DFT results

Ni(NH3)2I2 (Cm, monoclinic) | r2SCAN+rVV10 | unit cell volume: 322.3 Å³ | number of formula units Z: 2
BiSbSe2Te (R3m) | PET-OMAD-S+D3(BJ) (machine-learned potential) | unit cell volume (hexagonal axes): 406.6 Å³ | number of formula units Z: 3 | volume per atom: 27.11 Å³
Lu2BiO2 (I4/mmm) | SOGGA | unit cell volume (10 atoms): 185.0 Å³
ZnCd3Hg6S4Te6 (Pm, monoclinic) | Stillinger-Weber (force field) | unit cell volume: 587.4 Å³ | number of atoms in the cell: 20 | volume per atom: 29.37 Å³
NbV3 (Fm-3m, cubic) | DFT-PBE | unit cell volume (16 atoms): 234.6 Å³ | volume per atom: 14.66 Å³
CoPd2Ni5 (C2/m, monoclinic) | DFT-PBEsol | unit cell volume (16 atoms): 187.0 Å³
LaPt5Ge3 (Cmcm, orthorhombic) | DFT-PBEsol | unit cell volume (Z = 4): 651.6 Å³
V7Ni (I4/mmm, tetragonal) | DFT-PBEsol | unit cell volume: 201.0 Å³ | number of atoms in the cell: 16
Mg5S2Se2Te (Imm2) | DFT (LDA) | unit cell volume: 514.0 Å³ | number of formula units Z: 2
Co4Cu (R-3m, rhombohedral) | DFT-PBEsol | unit cell volume (hexagonal axes, 15 atoms): 158.8 Å³
CaCu6Ge2 (P4/mmm, tetragonal) | DFT-PBEsol | unit cell volume (Z = 1): 130.3 Å³
KGaSnS4 (I-4, tetragonal) | DFT-HSE06 | unit cell volume: 405.1 Å³ | number of atoms in the cell: 14